rhombohedral In5P3As2 in R3m
functional: GGA-PBE
unit-cell volume (hexagonal axes): 830.8 Å³
number of formula units Z: 3

hexagonal AlVC2 in P63mc
functional: MACE-MPA-0 (machine-learned potential)
unit cell volume (8 atoms): 94.25 Å³

VGaRu2 in P4/mmm
functional: HSE
cell volume: 52.85 Å³
number of atoms in the cell: 4

orthorhombic Pb3Zn2Se2Te3 in Imm2
functional: GGA-PBEsol
volume of the unit cell (Z = 2): 684.7 Å³

orthorhombic BiVTeO6 in P21212
functional: r²SCAN
unit cell volume: 288.5 Å³
number of atoms in the cell: 18
volume per atom: 16.03 Å³

GaAlTe2 in Cmc21
functional: r²SCAN+rVV10
conventional cell volume (48 atoms): 1497 Å³
volume per atom: 31.19 Å³

tetragonal TlBiPa2O8 in I-4
functional: r²SCAN
unit-cell volume: 326.2 Å³
number of formula units Z: 2

scheelite-type zirconium silicate
functional: rigid-ion Morse (force field)
volume of the unit cell (Z = 4): 238.4 Å³

tetragonal magnesium hexafluorozirconate in P42/mcm
functional: r²SCAN
cell volume: 177.9 Å³
number of atoms in the cell: 16

rhombohedral Au3Ag2Sn in R32
functional: optB86b-vdW
unit-cell volume (hexagonal axes, Z = 3): 327.6 Å³

BaSr2Po3 in P-3m1
functional: r²SCAN+rVV10
volume of the conventional unit cell (6 atoms): 248.9 Å³

tetragonal iron trigallide in P42/mnm
functional: GGA-PBEsol
unit cell volume (Z = 4): 245.9 Å³

zinc-blende GaP in F-43m
functional: GGA-PBE
volume of the conventional unit cell: 166.7 Å³
number of atoms in the cell: 8
volume per atom: 20.84 Å³

Ag2AsS3 in Imm2
functional: HSE
remark: doubtful: it relaxed to a cell whose proportions differ from the given one's by over 8%
cell volume V: 276.8 Å³
number of formula units Z: 2
volume per atom: 23.07 Å³

orthorhombic yttrium sulfide in Fddd
functional: r²SCANh
volume of the conventional unit cell (80 atoms): 2082 Å³

rhombohedral Ta4B3P in R-3m
functional: r²SCAN
unit cell volume (hexagonal axes): 314.0 Å³
number of formula units Z: 3